B2 InTe / PET-MAD-S 1.6 (machine-learned potential) / volume of the unit cell (2 atoms): 56.92 Å³
Ca2MgTe3 [Cc] / r²SCAN / volume of the unit cell: 972.4 Å³ / number of atoms in the cell: 24
cubic iron telluride (FeTe) [F4̄3m] / GGA-PBEsol (remark: not the ground state) / volume of the unit cell: 193.3 Å³ / number of atoms in the cell: 8
tetragonal Ba₃Y₂O₅Br₂ [I4/mmm] / r²SCAN / volume of the unit cell: 509.8 Å³ / number of formula units Z: 2
tetragonal LiAg₃ intermetallic [I4/mmm] / r²SCAN / volume of the unit cell: 132.6 Å³ / number of formula units Z: 2
tetragonal barium tantalum niobium oxide (BaTa₂Nb₅O₉) [P4/mmm] / GGA-PBEsol / volume of the unit cell: 214.5 Å³ / number of formula units Z: 1
monoclinic CsNdP₄O₁₂ [P2₁/c] / r²SCAN / volume of the unit cell (72 atoms): 1029 Å³ / volume per atom: 14.29 Å³
LiSc2GaO [P4/mmm] / r²SCAN / volume of the unit cell: 74.30 Å³ / number of atoms in the cell: 5 / volume per atom: 14.86 Å³